{"formula": "C22H42Si2", "sg": "P-1", "xc": "r2SCAN+rVV10 shifted to the HSE06 gap", "zero-frequency electronic refractive index": 1.68, "electronic contribution to the dielectric constant": 2.82, "index of refraction n for 589 nm light": 1.72, "static electronic birefringence": 0.253, "birefringence value (Δn) at λ = 589 nm": 0.306, "Abbe number V_d": 25}
{"formula": "Na3Sr2RuO6", "sg": "C2/m", "xc": "DFT (r2SCAN)", "volume [Å³/atom]": 14}
{"formula": "TiCoIrGa", "sg": "F-43m", "xc": "DFT (r2SCAN)", "Co–Ga nearest-neighbor distance [Å]": 2.60, "Ti–Co nearest-neighbor distance [Å]": 2.60, "Ti–Ir nearest-neighbor distance [Å]": 2.60}
{"formula": "Heusler Co2FeIn", "xc": "SevenNet-0 (machine-learned potential)", "softest optical mode frequency at q = 0 (negative if unstable) [1/cm]": 153.0}